{"compound": "RhBiS", "space_group": "P2_13", "method": "strained cells' stresses (r²SCAN+rVV10)", "longitudinal modulus, as AMSET was given it [GPa]": 218}